Calculated properties

compound  symmetry  theory  result
C20H22Mo2N2O8  P-1, triclinic  r2SCAN+rVV10  electric field gradient (EFG) Vzz at nitrogen nuclei -8.49 ×10²¹ V/m²; EFG asymmetry parameter η at the N site 0.27; magnitude of the N quadrupole coupling constant 4.19 MHz; highest-frequency N NQR line 3.43 MHz; electric field gradient (EFG) Vzz at molybdenum nuclei 5.52 ×10²¹ V/m²; EFG asymmetry parameter η at the Mo site 0.33
Ir5Ni  Amm2, orthorhombic  r2SCAN meta-GGA  electric field gradient (EFG) Vzz at nickel nuclei 1.35 ×10²¹ V/m²; EFG asymmetry parameter η at the Ni site 0.77; magnitude of the Ni quadrupole coupling constant 5.28 MHz; highest-frequency Ni NQR line 2.89 MHz
CrRhPt2  I4/mmm  r2SCAN meta-GGA  electric field gradient (EFG) Vzz at rhodium nuclei -4.56 ×10²¹ V/m²; EFG asymmetry parameter η at the Rh site 0.00
Br8CaNa2Pu  P2/m, monoclinic  r2SCAN+U  electric field gradient (EFG) Vzz at sodium nuclei 0.74 ×10²¹ V/m²; EFG asymmetry parameter η at the Na site 0.10; magnitude of the Na quadrupole coupling constant 1.85 MHz; highest-frequency Na NQR line 0.928 MHz; electric field gradient (EFG) Vzz at calcium nuclei -3.68 ×10²¹ V/m²; EFG asymmetry parameter η at the Ca site 0.39
As2P2Sc5  Cmce, orthorhombic  r2SCAN meta-GGA  electric field gradient (EFG) Vzz at arsenic nuclei -3.96 ×10²¹ V/m²; EFG asymmetry parameter η at the As site 0.57; magnitude of the As quadrupole coupling constant 29.8 MHz; highest-frequency As NQR line 15.7 MHz; electric field gradient (EFG) Vzz at phosphorus nuclei 1.03 ×10²¹ V/m²; EFG asymmetry parameter η at the P site 0.10
Pt3W  I4/mmm, tetragonal  r2SCAN meta-GGA  electric field gradient (EFG) Vzz at tungsten nuclei 5.47 ×10²¹ V/m²; EFG asymmetry parameter η at the W site 0.00
As2CaCoNi  I-4m2, tetragonal  r2SCAN meta-GGA  electric field gradient (EFG) Vzz at calcium nuclei -0.61 ×10²¹ V/m²; EFG asymmetry parameter η at the Ca site 0.00; magnitude of the Ca quadrupole coupling constant 0.601 MHz; highest-frequency Ca NQR line 0.129 MHz; electric field gradient (EFG) Vzz at cobalt nuclei -3.92 ×10²¹ V/m²; EFG asymmetry parameter η at the Co site 0.00
AsBaKS3  P21/c, monoclinic  r2SCAN+rVV10  electric field gradient (EFG) Vzz at potassium nuclei 1.77 ×10²¹ V/m²; EFG asymmetry parameter η at the K site 0.56; magnitude of the K quadrupole coupling constant 2.58 MHz; highest-frequency K NQR line 1.35 MHz; electric field gradient (EFG) Vzz at barium nuclei -3.65 ×10²¹ V/m²; EFG asymmetry parameter η at the Ba site 0.61
Co9LaY2  R-3m, rhombohedral  r2SCAN meta-GGA  electric field gradient (EFG) Vzz at lanthanum nuclei 14.5 ×10²¹ V/m²; EFG asymmetry parameter η at the La site 0.00; magnitude of the La quadrupole coupling constant 72.4 MHz; highest-frequency La NQR line 15.5 MHz; electric field gradient (EFG) Vzz at yttrium nuclei 1.46 ×10²¹ V/m²; EFG asymmetry parameter η at the Y site 0.00
Cu2GeSe4Sr  I222, orthorhombic  r2SCAN meta-GGA  electric field gradient (EFG) Vzz at strontium nuclei 1.87 ×10²¹ V/m²; EFG asymmetry parameter η at the Sr site 0.78; magnitude of the Sr quadrupole coupling constant 13.8 MHz; highest-frequency Sr NQR line 2.19 MHz; electric field gradient (EFG) Vzz at copper nuclei -7.64 ×10²¹ V/m²; EFG asymmetry parameter η at the Cu site 0.17
Ge3La2Pt4Zr  P-4m2, tetragonal  r2SCAN meta-GGA  electric field gradient (EFG) Vzz at lanthanum nuclei 7.28 ×10²¹ V/m²; EFG asymmetry parameter η at the La site 0.20; magnitude of the La quadrupole coupling constant 36.2 MHz; highest-frequency La NQR line 7.74 MHz; electric field gradient (EFG) Vzz at zirconium nuclei 6.46 ×10²¹ V/m²; EFG asymmetry parameter η at the Zr site 0.00
CGe2La2Ru2  C2/m, monoclinic  r2SCAN meta-GGA  electric field gradient (EFG) Vzz at carbon nuclei -3.25 ×10²¹ V/m²; EFG asymmetry parameter η at the C site 0.23
BCRh6Y2  Fm-3m, cubic  r2SCAN meta-GGA  electric field gradient (EFG) Vzz at yttrium nuclei 0.00 ×10²¹ V/m²; electric field gradient (EFG) Vzz at rhodium nuclei -1.49 ×10²¹ V/m²; EFG asymmetry parameter η at the Rh site 0.00; electric field gradient (EFG) Vzz at boron nuclei 0.00 ×10²¹ V/m²; electric field gradient (EFG) Vzz at carbon nuclei 0.00 ×10²¹ V/m²
CaP5  P21/m, monoclinic  r2SCAN meta-GGA  electric field gradient (EFG) Vzz at calcium nuclei -2.76 ×10²¹ V/m²; EFG asymmetry parameter η at the Ca site 0.07; magnitude of the Ca quadrupole coupling constant 2.72 MHz; highest-frequency Ca NQR line 0.583 MHz
nickel trialuminide (NiAl3)  Pnma, orthorhombic  r2SCAN meta-GGA  electric field gradient (EFG) Vzz at nickel nuclei -0.62 ×10²¹ V/m²; EFG asymmetry parameter η at the Ni site 0.92; magnitude of the Ni quadrupole coupling constant 2.43 MHz; highest-frequency Ni NQR line 1.37 MHz
Li2Ca2P6O18·8H2O  P-1, triclinic  r2SCAN meta-GGA  electric field gradient (EFG) Vzz at calcium nuclei -1.14 ×10²¹ V/m²; EFG asymmetry parameter η at the Ca site 0.84; magnitude of the Ca quadrupole coupling constant 1.13 MHz; highest-frequency Ca NQR line 0.223 MHz